First-principles data

1. BeN2Th (P2_1): r2SCANh net moment per formula unit 0.00 μB